crystal  symmetry  functional  result
Sr2CaSbO6  P21/c  DFT (r2SCAN)  elastic constant C44 56.0 GPa; elastic constant C55 49.1 GPa; elastic constant C66 60.3 GPa; elastic constant C15 -1.6 GPa; elastic constant C25 10.4 GPa; elastic constant C35 -12.5 GPa
BiCu2S3  Fdd2  DFT (r2SCAN)  elastic constant C11 75.7 GPa; elastic constant C12 47.7 GPa; elastic constant C13 42.5 GPa; elastic constant C22 114 GPa; elastic constant C23 69.6 GPa; elastic constant C33 58.0 GPa
PbCoHBP2O9  P-1  r2SCAN+U  elastic constant C24 4.1 GPa; elastic constant C25 -2.0 GPa; elastic constant C26 -2.5 GPa; elastic constant C34 -5.6 GPa; elastic constant C35 3.3 GPa; elastic constant C36 -2.2 GPa
Ba₃Ca₃As₄P₂  P6̄2m  r2SCAN+rVV10  elastic constant C11 70.7 GPa; elastic constant C12 30.7 GPa; elastic constant C13 29.9 GPa; elastic constant C33 79.8 GPa; elastic constant C44 20.6 GPa
V₆Al₂C  Immm  DFT (r2SCAN)  elastic constant C44 122 GPa; elastic constant C55 123 GPa; elastic constant C66 84.1 GPa
CuZn₂WO₆  P1  DFT (r2SCAN)  elastic constant C11 285 GPa; elastic constant C12 126 GPa; elastic constant C13 118 GPa; elastic constant C22 272 GPa; elastic constant C23 70.5 GPa; elastic constant C33 88.8 GPa
Cr(SO₄)F  P1̄  r2SCAN+U  elastic constant C45 -20.9 GPa; elastic constant C46 -14.3 GPa; elastic constant C56 7.4 GPa
Sr₂PdZn  R3m  r2SCAN+rVV10  elastic constant C11 57.8 GPa; elastic constant C12 30.7 GPa; elastic constant C13 12.9 GPa; elastic constant C33 32.3 GPa; elastic constant C44 6.8 GPa; elastic constant C14 2.4 GPa
Ba3AgSb2O9  P-3m1  DFT (r2SCAN)  elastic constant C11 221 GPa; elastic constant C12 87.3 GPa; elastic constant C13 83.4 GPa; elastic constant C33 231 GPa; elastic constant C44 34.6 GPa; elastic constant C14 -12.9 GPa
Zn₃In₂F₈  C2/m  r2SCAN+rVV10  elastic constant C44 13.4 GPa; elastic constant C55 8.8 GPa; elastic constant C66 3.0 GPa; elastic constant C15 -0.9 GPa; elastic constant C25 -3.6 GPa; elastic constant C35 -11.7 GPa
Nb6IrAu  Pm-3  DFT (r2SCAN)  elastic constant C11 401 GPa; elastic constant C12 120 GPa; elastic constant C44 68.7 GPa
Ba₆SrZr(BO₃)₆  R3̄  DFT (r2SCAN)  elastic constant C15 5.4 GPa
Ti4Fe3Ru  P4/mmm  DFT (r2SCAN)  elastic constant C11 430 GPa; elastic constant C12 100 GPa; elastic constant C13 102 GPa; elastic constant C33 427 GPa; elastic constant C44 90.3 GPa; elastic constant C66 92.9 GPa
Mn₂TiS₄  C2/m  DFT (r2SCAN)  elastic constant C44 16.7 GPa; elastic constant C55 44.3 GPa; elastic constant C66 37.1 GPa; elastic constant C15 4.4 GPa; elastic constant C25 0.7 GPa; elastic constant C35 13.4 GPa
PdAu₅Bi₄  I4  DFT (r2SCAN)  elastic constant C11 116 GPa; elastic constant C12 70.2 GPa; elastic constant C13 67.0 GPa; elastic constant C33 116 GPa; elastic constant C44 16.3 GPa; elastic constant C66 11.9 GPa
Ba₄CaMo₃O₁₂  Immm  r2SCAN+U  elastic constant C11 291 GPa; elastic constant C12 74.9 GPa; elastic constant C13 78.9 GPa; elastic constant C22 275 GPa; elastic constant C23 74.3 GPa; elastic constant C33 283 GPa